Computed values

Compound, Symmetry, System, Method, Remark, Result
TiN(001)–ZrO2(110) (polar orthorhombic hafnia structure) interface, -, -, r2SCAN+rVV10, this method failed a lab check: a work of adhesion's change between two substrates, work of separation 1.49 J/m²; work of adhesion (lesser of the work of separation and twice the metal surface energy) 1.49 J/m²; Young–Dupré contact angle 100 degrees
Cr4OF11, "P2, monoclinic", -, r2SCAN+U, -, average Bader volume of Cr 7.3 Å^3; average Bader volume of O 13.2 Å^3; average Bader volume of F 12.8 Å^3
NaLaTiO4, P4/nmm, electrons, HSE06 + spin-orbit coupling, -, peak relaxation-time-normalized power factor at 300 K 8.9 ×10¹⁰ W/(m K² s); peak relaxation-time-normalized power factor at 600 K 17 ×10¹⁰ W/(m K² s); peak relaxation-time-normalized power factor at 900 K 25 ×10¹⁰ W/(m K² s)
amorphous In87Zn13 oxide, -, -, r2SCAN+rVV10, a learned potential made the glass; this method failed its lab check; its conductivities tend to be low, "thermal conductivity (Allen-Feldman, 600 K) 0.903 W m⁻¹ K⁻¹"
NpNdO2I2, "P4mm, tetragonal", -, r2SCAN+rVV10, 4f levels left out, ΔE_hull 27 meV per atom; crystal density 7.37 g/cm3; total magnetization excluding 4f moments 0.00 μB per formula unit
C15H14BrNO2, "P-1, triclinic", -, r2SCAN+rVV10 shifted to the HSE06 gap, -, "photon energy at which the direct absorption coefficient reaches 1 μm⁻¹ 4.43 eV; computed absorption onset relative to the band gap 0.33 eV; photon energy at which the direct absorption coefficient reaches 10 μm⁻¹ 4.54 eV; linear absorption coefficient (direct transitions, 589 nm) 0.00 per μm; maximum theoretical PV efficiency for a 0.5-micrometer-thick absorber (direct absorption only) 0.0 %"
TbKS2, "R-3m, rhombohedral", "N_S defect, growth conditions giving the lowest defect formation energy", r2SCAN+rVV10 with HSE06 band edges, -, formation energy E_f of the defect with charge +2 for a Fermi level at the top of the valence band 0.77 eV; formation energy E_f of the defect with charge 0 for a Fermi level at the top of the valence band 2.22 eV; formation energy E_f of the defect with charge -1 for a Fermi level at the top of the valence band 3.09 eV
B2 IrSc, "Pm-3m, cubic", -, DFT-r2SCAN, -, density of states at the Fermi energy 0.19 per eV per atom
FeNb3Se10, Pm, -, r2SCAN+rVV10, -, magnetic moment 0.17 μ_B/atom
MgPd4In3, I4/mmm, -, DFT-r2SCAN, -, ε2^inter(3 eV) 7.1; ε2^inter(5 eV) 5.9
Ta11NiSi24, C2, "(111) surface, no spin", DFT-r2SCAN, -, surface formation energy 1.87 J/m²
Zn2Pt4Y3, "C2/m, monoclinic", -, DFT-r2SCAN, -, total DOS at the Fermi energy calculated with SOC 0.54 per eV per atom; E_coh with spin-orbit coupling 5.01 eV/atom
Al3ScTh2, "P63/mmc, hexagonal", -, DFT-r2SCAN, -, V/N 23.1 A^3/atom
PdAsSe, P21/c, -, DFT-r2SCAN, -, ε2^inter(0.5 eV) 61; ε2^inter(0.75 eV) 38; ε2^inter(1 eV) 20; ε2^inter(1.25 eV) 18; ε2^inter(1.5 eV) 17; ε2^inter(2 eV) 18
monoclinic ZrO2, "P21/c, monoclinic", Y_Zr–V_O, DFT-r2SCAN, -, E_bind for Y_Zr^- + V_O^2+ ⇌ (Y_Zr–V_O)^+ (> 0 is attractive) 0.64 eV; E_bind for Y_Zr^- + V_O^+ ⇌ (Y_Zr–V_O)^0 (> 0 is attractive) 0.43 eV; E_bind for Y_Zr^- + V_O^0 ⇌ (Y_Zr–V_O)^- (> 0 is attractive) 0.01 eV
In2ZnTe2Se2, "C2, monoclinic", -, r2SCAN+rVV10, -, ΔE_hull 17 meV per atom; E_coh per atom 3.07 eV/atom; crystal density 5.56 g/cm3; formation energy E_f calculated with spin–orbit coupling (SOC) -0.585 eV/atom
Ir2MnGe, "Fm-3m, cubic", -, PBEsol+SOC, -, magnetic moment 1.17 μ_B/atom
C20H14MnO10, P-1, -, DFT-r2SCAN, -, magnetic moment 0.11 μ_B/atom
ICl, "P21/c, monoclinic", -, MACE-MPA-0+D3(BJ) (machine-learned potential), without LO-TO splitting, highest-frequency Γ mode without LO–TO splitting 324 1/cm
La(110) [Fm-3m] deposited on NdRhO3(100) [Pnma], -, -, r2SCAN+rVV10 with HSE06 band edges, this method failed a lab check: a barrier's change between two metals on one substrate; 4f levels left out, n-type barrier height 0.700 eV; p-type barrier height 1.56 eV
HfNiCuZn, F-43m, -, DFT-r2SCAN, -, Hf 5d electron count per atom (filled states) 3.6; mean energy of the filled hafnium 5d states measured from the Fermi level -2.64 eV; Ni 3d electron count per atom (filled states) 8.9; mean energy of the filled nickel 3d states measured from the Fermi level -1.97 eV; Cu 3d electron count per atom (filled states) 9.7; mean energy of the filled copper 3d states measured from the Fermi level -3.67 eV
Zn2RuPa, "P21/m, monoclinic", -, DFT-r2SCAN, -, CIE L* 78; color coordinate a* 2; b* 3; chroma C* 3
Te5S, "C2, monoclinic", "temperature: 900, bands: hse06, carriers: electrons, doping: 19", "AMSET without the carriers' screening of phonons (r2SCAN's bands fitted to HSE06's, with spin-orbit coupling)", -, "S (AMSET, ne = 10¹⁹ cm⁻³, T = 900 K) -470 uV/K; n-type PF_max at 900 K calculated with AMSET 19.8 μW/(cm K²); maximum n-type power factor along the best axis at 900 K (AMSET) 24.0 μW/(cm K²); best-to-worst-axis S²σ ratio at 900 K from AMSET, at the electron concentration that maximizes the best-axis S²σ 1.4; maximum figure of merit zT under electron doping at 900 K using an assumed lattice thermal conductivity 1.03"
SnCuLa, "P63mc, hexagonal", in the unit cell of LaAuSn, DFT-HSE06, without LO-TO splitting, highest-frequency Γ mode without LO–TO splitting 144 1/cm